Computed values

formula & symmetry & theory & remark & result & lab value \\
\hline
orthorhombic YFeO3 & Pnma & HSEsol & - & ω_max(Γ) with LO-TO splitting 682 cm-1 & - \\
CsCl-type cesium iodide & - & HSEsol & - & ω_max(Γ) with LO-TO splitting 86.3 cm-1; LO phonon frequency at Γ 86.3 cm-1 & zone-centre LO phonon 90 cm⁻¹ (CsCl type) \\
covellite CuS & P63/mmc & vdW-DF-cx & the same as without the splitting, since it is a metal in vdW-DF-cx & ω_max(Γ) with LO-TO splitting 438 cm-1 & - \\
α-potassium bifluoride & - & PBE+D3 & - & ω_max(Γ) with LO-TO splitting 1762 cm-1 & - \\
beryllium & No. 194 & PBE & the same as without the splitting, since it has no polar mode & ω_max(Γ) with LO-TO splitting 689 cm-1 & - \\